r2SCAN+rVV10 predicts that ThRh<sub>3</sub>(111)/Sc<sub>2</sub>C(0001) has a work of interfacial separation of 3.32 J m⁻², a shortest interatomic distance across the interface of 2.63 Å and a ΔΦ (ThRh<sub>3</sub> relative to Sc<sub>2</sub>C) of -0.31 eV. r2SCAN+rVV10 shifted to the HSE06 gap gives HgGaSBr in P3m1 a calculated E<sub>onset</sub> − E<sub>g</sub> of 0.94 eV, a direct optical absorption onset E<sub>onset</sub> at 10 μm⁻¹ of 2.66 eV, a direct absorption coefficient at 589 nm of 0.00 per μm and an ideal solar cell efficiency for a 0.5 μm thick absorber with direct absorption only of 8.6 %. r²SCAN gives hexagonal Y<sub>10</sub>PdAl<sub>3</sub> in #194 an orbital-resolved DOS at E<sub>F</sub> for Y 4d (eV⁻¹ per Y atom) of 0.83, an orbital-resolved DOS at E<sub>F</sub> for Pd 4d (eV⁻¹ per Pd atom) of 0.11 and an orbital-resolved DOS at E<sub>F</sub> for Al 3p (eV⁻¹ per Al atom) of 0.36. r²SCAN predicts that hexagonal NaBrF<sub>2</sub> in #194 has a crystallographic density D<sub>x</sub> of 3.235 g/cm3, an average nearest-neighbour interatomic distance of 2.088 Å, a lattice constant a of 3.765 Å, a lattice constant c of 11.78 Å and a mean distance between the sodium site and the 6 closest atoms of 2.374 Å. r²SCAN predicts that hexagonal HoNiSn in #189 has an ε<sub>1</sub> at 633 nm of 0.71 and an absorptive part ε<sub>2</sub> of the complex permittivity for 633 nm light of 24. HSE predicts that an Al<sub>Mg</sub> center in rhombohedral Mg<sub>3</sub>V<sub>2</sub>O<sub>8</sub> in #166 has a (1+/0) level relative to the valence band maximum of 4.24 eV and a (1+/0) level's depth below the conduction band minimum of 0.74 eV. r2SCAN+SOC gives holes in alpha-Mg<sub>2</sub>GeO<sub>4</sub> a Seebeck coefficient (1e+18 cm⁻³ doping, 300 K) of 654 μV K⁻¹, a Seebeck coefficient (1e+19 cm⁻³ doping, 300 K) of 457 μV K⁻¹, a Seebeck coefficient (1e+20 cm⁻³ doping, 300 K) of 267 μV K⁻¹ and a Seebeck coefficient (1e+21 cm⁻³ doping, 300 K) of 112 μV K⁻¹. PET-OMat-S (machine-learned potential) predicts that monoclinic MgHgZn<sub>8</sub>Se<sub>6</sub>Te<sub>4</sub> in #5 has an incompressibility of 47 GPa. HSE gives Mg on In's site next to a vacancy of In in bixbyite In2O3 in Ia-3 a metastable (2-/3-) level relative to the valence band maximum of 2.40 eV and a metastable (2-/3-) level's depth below the conduction band minimum of 0.20 eV. r2SCAN with HSE06 band edges predicts that a Te<sub>Se</sub> center in tetragonal Be<sub>2</sub>TeSe in #122 (in the growth limit that most favours this defect) has a formation energy at the VBM for charge state 0 of 0.09 eV. r²SCAN gives the (010) facet of orthorhombic Ti in #63 (Ti termination above Ti and Ti) an outward shift δz of outer Ti atoms with respect to mid-slab of -0.12 Å. r2SCAN+rVV10 predicts that TiW(110) [bcc (110)]/BP(110) (remark: this method failed a lab check: work of separation) has a work of interfacial separation of 4.55 J m⁻². r2SCAN+rVV10 gives triclinic C<sub>21</sub>H<sub>44</sub>LiN<sub>3</sub>Si<sub>2</sub> in #1 an elastic stiffness C45 of 1.3 GPa, an elastic stiffness C46 of 0.0 GPa and an elastic stiffness C56 of 0.5 GPa. HSE06+SOC gives cubic CuSbF<sub>6</sub> in #225 an intrinsic conductivity normalised by the relaxation time τ at 300 K of 0.0021 ×10¹⁸ per Ω m s, an intrinsic conductivity normalised by the relaxation time τ at 600 K of 0.29 ×10¹⁸ per Ω m s and an intrinsic conductivity normalised by the relaxation time τ at 900 K of 1.7 ×10¹⁸ per Ω m s. r²SCAN predicts that orthorhombic TiCu<sub>5</sub> in #65 has a crystallographic density D<sub>x</sub> of 8.194 g/cm3, an average nearest-neighbour interatomic distance of 2.538 Å, a lattice constant a of 3.773 Å, a b of 10.84 Å, a lattice constant c of 3.623 Å and a mean distance between the copper site and the 12 closest atoms of 2.593 Å. r2SCAN+rVV10 with HSE06 band edges gives S on N's site in h-BN in P63/mmc (in the growth that favours it most) (remark: The perfect crystal gains by a distortion that a defect or a carrier set off in another calculation, so it is probably unstable at 0 K, and these numbers are for the undistorted form) a formation energy for E<sub>F</sub> in the middle of the band gap of 2.59 eV. r2SCAN+rVV10 gives orthorhombic CaLa<sub>4</sub>P<sub>5</sub> in #71 an imaginary part of the interband dielectric function at 3 eV of 5.4 and an imaginary part of the interband dielectric function at 5 eV of 6.9. r2SCAN+rVV10 gives tetragonal AgTe<sub>2</sub>Se in #139 a per-atom electron population of the occupied Ag(4d) states of 9.8, a silver 4d band centre (filled states only, Fermi level at zero) of -4.22 eV, a per-atom electron population of the occupied Te(5s) states of 1.9, a tellurium 5s band centre (filled states only, Fermi level at zero) of -11.59 eV, a per-atom electron population of the occupied Te(5p) states of 4.1 and a tellurium 5p band centre (filled states only, Fermi level at zero) of -3.49 eV. r2SCAN with HSE06 band edges predicts that a Fe<sub>Zn</sub> center in trigonal Sr<sub>2</sub>Zn<sub>2</sub>O<sub>2</sub>SeS in #156 (defect on 1c at 2/3, 1/3, 0.26, in the growth limit where it forms most readily) has a formation energy for E<sub>F</sub> in the middle of the band gap of 0.45 eV. r2SCAN+U gives rhombohedral Co<sub>2</sub>Fe<sub>3</sub>Cr(PO<sub>4</sub>)<sub>6</sub> in #146 a site-projected magnetic moment of Cr of 1.54 μ_B. r²SCAN predicts that the (013) surface of HfTaB2 in Amm2 has a surface energy γ of 3.11 J m⁻². r²SCAN predicts that hexagonal NaNd<sub>3</sub>GeS<sub>7</sub> in #173 (for T = 300 K) has a κ<sub>ph</sub> ∥ a of 1.9 W m-1 K-1, a phonon thermal conductivity along b of 1.9 W m-1 K-1 and a lattice part of the thermal conductivity along c of 2.7 W m-1 K-1. r2SCAN+U+rVV10 gives AgVCl5 in C2/c a VBM offset between the two spin channels of 0.04 eV and an opposite-spin conduction band edge above the CBM of 0.94 eV. r²SCAN predicts that orthorhombic Sc<sub>2</sub>ZrRu<sub>3</sub>Ge<sub>3</sub> in #38 (remark: metallic, and in good metals electrons carry most of the heat) has a Pugh ratio (K/G) of 1.86, a longitudinal elastic wave velocity (v<sub>l</sub>) of 6.04 km/s, a transverse speed of sound of 3.38 km/s, a mean sound speed of 3.76 km/s, a θ<sub>D</sub> of 442 K and a κ<sub>L</sub>,min of 1.1 W m-1 K-1.